Computed values

formula & space group & functional & result \\
\hline
BiAsO4 & Pbcn & HSE06 hybrid DFT & cell volume (24 atoms) 314.9 Å³ \\
alpha-niobium dioxide & #88 & DFT-LDA & volume of the unit cell 1093 Å³; number of atoms in the cell 96 \\
Ba2AgAuP2 & P-6m2 & GGA-PBE & cell volume V 159.3 Å³; number of atoms in the cell 6 \\
YWAs3 & P21/m & GGA-PBEsol & cell volume 293.4 Å³; number of atoms in the cell 10 \\
W3TaSe8 & #44 & rev-vdW-DF2 & unit cell volume (Z = 2) 501.5 Å³ \\
ordered Hf0.5Zr0.5 & #187 & GGA-PBE & cell volume (2 atoms) 45.84 Å³ \\
V3BiPb3O12 & #9 & r2SCAN0 & conventional cell volume 1244 Å³; number of formula units Z 4; volume per atom 16.37 Å³ \\
YNbO4 & P21/c & SevenNet-0+D3(BJ) (machine-learned potential) & cell volume V 160.9 Å³; number of formula units Z 2 \\
niobium-germanium & #86 & r2SCAN meta-GGA & cell volume V (32 atoms) 559.7 Å³ \\
Ta4CSe5 & #12 & r2SCAN meta-GGA & unit cell volume 387.6 Å³; number of formula units Z 2; volume per atom 19.38 Å³ \\
Sn4CuAu3 & P-3m1 & GGA-PBE & unit cell volume (Z = 1) 181.2 Å³ \\
ferroelectric strontium bismuth niobate & - & vdW-DF3-opt2 & cell volume 770.0 Å³; number of formula units Z 4; volume per atom 13.75 Å³ \\